Calculated properties

| Crystal | Space group | Functional | Wavelength (dip in reflectance) [nm] | Reflectance (dip in reflectance) [%] |
|---|---|---|---|---|
| Sr2Zn4InAl3 | P-4m2 | r²SCAN | 690 | 50 |
| Sc2IrPt | P4/mmm | r²SCAN | 410 | 27 |
| BaAu3In4 | P4/mmm | r²SCAN | 720 | 64 |
| NbMn2Ni9 | P4/mmm | r²SCAN | 650 | 59 |
| La2Au4Zn3Sn | P-4m2 | r²SCAN | 740 | 62 |
| TmMgSn | I4/mmm | r²SCAN | 660 | 43 |
| Nb4AuInC2 | P-6m2 | r²SCAN | 560 | 46 |
| La2NiIr3Al4 | P-4m2 | r²SCAN | 570 | 49 |
| Na4P3 | Cmcm | r²SCAN | 600 | 15 |
| Fe7Ni2 | P-3m1 | r²SCAN | 400 | 51 |
| AuAl7 | Fm-3m | r²SCAN | 560 | 80 |
| Ba2Au3In4Sb | P-4m2 | r²SCAN | 520 | 51 |